* ordered MgZr0.5Ti0.5N2 (#10): r²SCAN electron density of states mass 0.74 m_e, effective density of conduction states at 300 K 1.6e+19 per cm³, distance to the next conduction band 0.06 eV, hole mass 0.60 m_e, hole density of states mass 0.85 m_e, effective density of valence states at 300 K 2e+19 per cm³
* Rb3Tl2AgCl6 (#12): r2SCAN+rVV10 electron density of states mass 0.69 m_e, effective density of conduction states at 300 K 1.4e+19 per cm³, distance to the next conduction band 1.08 eV, hole mass 27 m_e, hole density of states mass 19 m_e, effective density of valence states at 300 K 2e+21 per cm³
* PmRhH6 (#166): r²SCAN electron density of states mass 2.1 m_e, effective density of conduction states at 300 K 7.6e+19 per cm³, distance to the next conduction band 2.19 eV, hole mass 0.34 m_e, hole density of states mass 0.60 m_e, effective density of valence states at 300 K 1.2e+19 per cm³
* NaBeVO4 (#82): r²SCAN electron density of states mass 6.8 m_e, effective density of conduction states at 300 K 4.5e+20 per cm³, distance to the next conduction band 0.01 eV, hole mass 8.8 m_e, hole density of states mass 16 m_e, effective density of valence states at 300 K 1.7e+21 per cm³
* ordered Cs0.75Na0.25Ge (#63): r²SCAN electron density of states mass 0.44 m_e, effective density of conduction states at 300 K 7.4e+18 per cm³, distance to the next conduction band 0.60 eV, hole mass 2.2 m_e, hole density of states mass 5.9 m_e, effective density of valence states at 300 K 3.6e+20 per cm³
* MnSn2F6 (#164): r2SCAN+U+rVV10 electron density of states mass 0.65 m_e, effective density of conduction states at 300 K 1.3e+19 per cm³, distance to the next conduction band of its spin 1.34 eV, distance to the conduction bottom of the other spin 0.18 eV, hole mass 2.6 m_e, hole density of states mass 3.9 m_e
* C13H10O3 (#2): r2SCAN+rVV10 electron density of states mass 11 m_e, effective density of conduction states at 300 K 9.5e+20 per cm³, distance to the next conduction band 0.01 eV, hole mass 8.2 m_e, hole density of states mass 12 m_e, effective density of valence states at 300 K 9.9e+20 per cm³
* CaAgF3 (#65): r²SCAN electron density of states mass 0.67 m_e, effective density of conduction states at 300 K 1.4e+19 per cm³, distance to the next conduction band 1.97 eV, hole mass 7.7 m_e, hole density of states mass 7.1 m_e, effective density of valence states at 300 K 4.8e+20 per cm³
* LiCaRhF6 (#163): r²SCAN electron density of states mass 27 m_e, effective density of conduction states at 300 K 3.6e+21 per cm³, distance to the next conduction band 0.00 eV, hole mass 47 m_e, distance to the next valence band 0.00 eV
* Cu2FeBr4 (I-42m): r2SCAN+U+rVV10 electron density of states mass 12 m_e, effective density of conduction states at 300 K 1e+21 per cm³, distance to the next conduction band of its spin 0.11 eV, distance to the conduction bottom of the other spin 0.37 eV, hole mass 4.9 m_e, hole density of states mass 5.1 m_e
* C7H6CoN4 (C2/c): r2SCAN+rVV10 electron density of states mass 16 m_e, effective density of conduction states at 300 K 1.6e+21 per cm³, distance to the next conduction band of its spin 0.14 eV, hole mass 7.2 m_e, hole mass within layers 5.9 m_e, hole density of states mass 11 m_e
* SrCa2SnSe4 (P2/m): r2SCAN+rVV10 electron density of states mass 0.49 m_e, effective density of conduction states at 300 K 8.7e+18 per cm³, distance to the next conduction band 0.03 eV, hole mass 0.82 m_e, hole density of states mass 1.1 m_e, effective density of valence states at 300 K 2.8e+19 per cm³
* Tl3SbSe3 (#198): r2SCAN+rVV10 electron density of states mass 2.5 m_e, effective density of conduction states at 300 K 9.8e+19 per cm³, distance to the next conduction band 0.00 eV, hole mass 1.4 m_e, hole density of states mass 3.9 m_e, effective density of valence states at 300 K 1.9e+20 per cm³
* FrFeF6 (#166): r2SCAN+U electron density of states mass 24 m_e, effective density of conduction states at 300 K 3e+21 per cm³, distance to the next conduction band of its spin 0.00 eV, hole mass 24 m_e, hole density of states mass 15 m_e, effective density of valence states at 300 K 1.5e+21 per cm³
* KCaCuCl4 (#11): r2SCAN+rVV10 electron density of states mass 0.47 m_e, effective density of conduction states at 300 K 8e+18 per cm³, distance to the next conduction band 0.99 eV, hole mass 4.3 m_e, hole density of states mass 7.3 m_e, effective density of valence states at 300 K 5e+20 per cm³
* C7H6O3S (#14): r2SCAN+rVV10 electron density of states mass 8.8 m_e, effective density of conduction states at 300 K 6.6e+20 per cm³, distance to the next conduction band 0.00 eV, hole mass 5.9 m_e, hole density of states mass 8.0 m_e, effective density of valence states at 300 K 5.6e+20 per cm³
* C18H10F12I2N2 (P-1): r2SCAN+rVV10 electron density of states mass 6.3 m_e, effective density of conduction states at 300 K 4e+20 per cm³, distance to the next conduction band 1.15 eV, hole mass 22 m_e, hole density of states mass 12 m_e, effective density of valence states at 300 K 1.1e+21 per cm³
* ordered Sr0.5Ca0.5UO4 (#166): r²SCAN electron density of states mass 14 m_e, effective density of conduction states at 300 K 1.3e+21 per cm³, distance to the next conduction band 0.00 eV, hole mass 2.1 m_e, hole density of states mass 6.9 m_e, effective density of valence states at 300 K 4.6e+20 per cm³
* TeBr2 (#1): r2SCAN+rVV10 electron density of states mass 2.1 m_e, effective density of conduction states at 300 K 7.4e+19 per cm³, distance to the next conduction band 0.12 eV, hole mass 1.4 m_e, hole density of states mass 2.2 m_e, effective density of valence states at 300 K 8.4e+19 per cm³
* RbTi2Br6 (#12): r2SCAN+U+rVV10 electron density of states mass 3.1 m_e, effective density of conduction states at 300 K 1.3e+20 per cm³, distance to the next conduction band of its spin 0.89 eV, distance to the conduction bottom of the other spin 1.69 eV, hole mass 3.9 m_e, hole density of states mass 6.1 m_e
* LaFeAsO (#129): r²SCAN electron density of states mass 1.1 m_e, effective density of conduction states at 300 K 3e+19 per cm³, distance to the next conduction band of its spin 0.13 eV, hole mass 0.80 m_e, hole density of states mass 1.8 m_e, effective density of valence states at 300 K 6.2e+19 per cm³
* FrSbTeO6 (#74): r²SCAN electron density of states mass 0.27 m_e, effective density of conduction states at 300 K 3.5e+18 per cm³, distance to the next conduction band 4.38 eV, hole mass 2.7 m_e, hole density of states mass 5.4 m_e, effective density of valence states at 300 K 3.1e+20 per cm³
* Ba2AlPuS5 (Cmc21): r2SCAN+rVV10 electron density of states mass 9.2 m_e, effective density of conduction states at 300 K 7e+20 per cm³, distance to the next conduction band of its spin 0.00 eV, distance to the conduction bottom of the other spin 0.39 eV, hole mass 6.6 m_e, hole density of states mass 5.1 m_e
* K2PbZrTe4 (#10): r2SCAN+rVV10 electron density of states mass 1.4 m_e, effective density of conduction states at 300 K 4.1e+19 per cm³, distance to the next conduction band 0.81 eV, hole mass 0.44 m_e, hole density of states mass 0.55 m_e, effective density of valence states at 300 K 1e+19 per cm³